DFT results

r²SCAN predicts that Bi2Ir2SSe (P21) has a unit-cell volume of 246.3 Å³ and a number of atoms in the cell of 12.
r2SCAN+U gives CrNi16O32Si7 (Cm) a volume of the conventional unit cell of 1141 Å³ and a number of formula units Z of 2.
PET-MAD-S 1.6 (machine-learned potential) gives the molybdenum nitride MoN2 (Fd-3m) a unit-cell volume of 616.5 Å³ and a number of atoms in the cell of 24.
GFN1-xTB (tight binding) gives GeSi3 (P-4m2) a volume of the unit cell of 90.21 Å³ and a number of atoms in the cell of 4.
vdW-DF-cx predicts that Br3CuGe (R-3c) has a unit cell volume (hexagonal axes) of 797.4 Å³, a number of atoms in the cell of 30 and a volume per atom of 26.58 Å³.
GGA-PBEsol predicts that Fe2CoAl4 intermetallic (I4/mmm) has a unit cell volume of 180.4 Å³ and a number of formula units Z of 2.
SevenNet-l3i5 (machine-learned potential) predicts that Ba2Nb5O9 (P4/mmm) has a unit cell volume of 221.8 Å³, a number of atoms in the cell of 16 and a volume per atom of 13.86 Å³.
PET-OMAD-S (machine-learned potential) gives ZrN (P63/mmc) a cell volume (4 atoms) of 49.01 Å³ and a volume per atom of 12.25 Å³.
r²SCAN predicts that Th2Co15Al2 intermetallic (R-3m) has a unit cell volume (hexagonal axes) of 753.5 Å³ and a number of atoms in the cell of 57.
r2SCAN+U+rVV10 predicts that C12H14MnN4O14 (P-1) has a unit cell volume (Z = 1) of 416.7 Å³ and a volume per atom of 9.260 Å³.
PET-OMAD-S (machine-learned potential) gives the rubidium indium thallium selenide RbIn2TlSe4 (P-6m2) a unit cell volume of 217.3 Å³ and a number of formula units Z of 1.
GGA-PBEsol gives rhombohedral CuO2Sc a unit-cell volume (hexagonal axes) of 150.5 Å³, a number of atoms in the cell of 12 and a volume per atom of 12.54 Å³.
r²SCAN predicts that NaO6SiSrV (F-43m) has a volume of the conventional unit cell (Z = 4) of 397.2 Å³.
LDA+U predicts that O1-NiO2 (P-3m1) has a unit cell volume (Z = 1) of 27.45 Å³.
GGA-PBE gives the manganese hafnium tantalum oxide Mn2Hf2Ta3O13 (C2/m) a unit-cell volume (Z = 2) of 545.6 Å³.
PET-OMAD-S (machine-learned potential) predicts that Ti4AlAg3 (I4/mmm) has a volume of the conventional unit cell of 257.6 Å³ and a number of formula units Z of 2.
PET-OMat-S (machine-learned potential) gives MgScPt intermetallic (I4mm) a cell volume of 113.7 Å³, a number of atoms in the cell of 6 and a volume per atom of 18.95 Å³.
r²SCAN gives Lu4N3 (I4/mmm) a cell volume of 213.9 Å³ and a number of formula units Z of 2.
r²SCAN predicts that CaMg3Ag4 intermetallic (P4/mmm) has a cell volume of 159.1 Å³ and a number of atoms in the cell of 8.
HISS gives Cd4SSe3 (R3m) a cell volume (hexagonal axes) of 662.2 Å³ and a number of formula units Z of 3.
r²SCAN predicts that FeNiAs4 (P21/c) has a conventional cell volume of 190.2 Å³, a number of formula units Z of 2 and a volume per atom of 15.85 Å³.
GGA-PBEsol gives the indium gallium nitride InGaN2 (R-3m) a conventional cell volume (hexagonal axes) of 132.0 Å³, a number of atoms in the cell of 12 and a volume per atom of 11.00 Å³.
r2SCANh predicts that Ba3PbHf2O9 (P-3m1) has a volume of the unit cell (15 atoms) of 222.3 Å³ and a volume per atom of 14.82 Å³.
HSE gives AlBiNaO6Os (R3) a unit-cell volume (hexagonal axes) of 331.5 Å³ and a number of atoms in the cell of 30.